Compound & Symmetry & Case & Theory & Result \\
\hline
CoNi9Zn2 & P4/mmm, #123 & - & r²SCAN & magnitude of the Zn quadrupole coupling constant 0.579 MHz; highest nuclear quadrupole resonance frequency of zinc 0.174 MHz \\
kyanite (Al2SiO5) & P-1, #2 & silicon self-interstitial (Si_i), Δμ at the growth limit of lowest defect ΔH_f & r²SCAN with HSE06 band edges & ΔE_f(q = +4) with the Fermi energy at the VBM -9.14 eV; ΔE_f(q = +3) with the Fermi energy at the VBM -4.87 eV; ΔE_f(q = +2) with the Fermi energy at the VBM -1.41 eV; ΔE_f(q = +1) with the Fermi energy at the VBM 4.26 eV; ΔE_f(q = 0) with the Fermi energy at the VBM 8.79 eV; ΔE_f(q = -1) with the Fermi energy at the VBM 15.57 eV \\